DFT results

Calculations on rhombohedral ZnScAsS (R3m) with HSE06+D3 yield a total spin moment per formula unit of 0.00 μB.
Calculations on hexagonal Bi2OsSc6 (P-62m) with r²SCAN yield a total spin moment per formula unit of 0.00 μB.
With HSE06, we obtain for rhombohedral Mo6Cs10N15 (R-3c) a total spin moment per formula unit of 1.00 μB.
With r²SCAN, we obtain for YInTe2 (R-3m) a total spin moment per formula unit of 0.00 μB.
With PBEsol+SOC, we obtain for orthorhombic WDyO4 (Cmmm) (remark: another spin order may be lower) a total spin moment per formula unit of 3.96 μB.
With PBEsol, we obtain for Cs2CaMn2Te4 (C2/m) (remark: not the ground state) a total spin moment per formula unit of 10.00 μB.
Calculations on cubic Re3Mo (Fm-3m) with r²SCAN yield a total spin moment per formula unit of 0.00 μB.
Calculations on tetragonal CuSO4 (P-42c) with HSE06 (remark: other calculations of this phase find no net moment) yield a total spin moment per formula unit of 1.00 μB.
Calculations on tetragonal MoLaO4 (I41/amd) with PBEsol+SOC (remark: another spin order may be lower) yield a total spin moment per formula unit of 0.95 μB.
With r²SCAN, we obtain for cubic GaCoMnV (P-43m) a total spin moment per formula unit of 0.05 μB.
Calculations on orthorhombic GaRh5Zr2 (Pbam) with r²SCAN yield a total spin moment per formula unit of 0.00 μB.
With r²SCAN, we obtain for tetragonal ZrScPS (P4/mmm) a total spin moment per formula unit of 0.00 μB.
Calculations on hexagonal MoCoN2 (P63/mmc) with LDA (remark: other calculations of this phase find no net moment) yield a total spin moment per formula unit of 2.93 μB.
Calculations on hexagonal PdBaKH3 (P63/mmc) with PBE yield a total spin moment per formula unit of 0.00 μB.
With r²SCAN, we obtain for low-temperature Al11Mn4 a total spin moment per formula unit of 2.17 μB.
With PBE, we obtain for monoclinic VHfS4 (P2/c) (remark: another spin order may be lower) a total spin moment per formula unit of 1.01 μB.
Calculations on Tl2PdSe2 (Cmc21) with vdW-DF3-opt2 yield a total spin moment per formula unit of 0.00 μB.
With r²SCAN, we obtain for monoclinic Na2PS3 (C2/m) a total spin moment per formula unit of 0.00 μB.
Calculations on BiGaF8 (C2/m) with r²SCAN+rVV10 yield a total spin moment per formula unit of 0.00 μB.
Calculations on orthorhombic V2CaO5 (Pmmn) with r²SCAN+U yield a total spin moment per formula unit of 0.00 μB.
With r²SCAN, we obtain for orthorhombic Au9Pd2Sr3 (Immm) a total spin moment per formula unit of 0.00 μB.
With r²SCAN, we obtain for trigonal Cu2MgCaAs2 (P-3m1) a total spin moment per formula unit of 0.00 μB.
With r²SCAN, we obtain for tetragonal AuThAs2 (I4/mmm) a total spin moment per formula unit of 0.00 μB.
Calculations on inverse Heusler GaCoFe2 with PBEsol yield a total spin moment per formula unit of 4.97 μB.
With PBE, we obtain for orthorhombic Fe5Pt (Cmmm) a total spin moment per formula unit of 13.87 μB.
Calculations on Mo2Te3Se (P63/mmc) with r²SCAN+rVV10 yield a total spin moment per formula unit of 0.00 μB.
Calculations on orthorhombic B3C2N3 (Imm2) with r²SCANh yield a total spin moment per formula unit of 0.00 μB.
Calculations on tetragonal Ni2PtRh (I-4m2) with r²SCAN yield a total spin moment per formula unit of 3.03 μB.
Calculations on orthorhombic Ag2Cr (Cmcm) with SOGGA (remark: not the ground state) yield a total spin moment per formula unit of 4.17 μB.
Calculations on cubic ReMo2V (Fm-3m) with r²SCAN yield a total spin moment per formula unit of 0.00 μB.
With r²SCAN, we obtain for hexagonal Al2Ni3Hf (P63/mmc) a total spin moment per formula unit of 0.00 μB.
Calculations on tetragonal Ga3Fe2N5 (I-4m2) with r²SCAN yield a total spin moment per formula unit of 0.00 μB.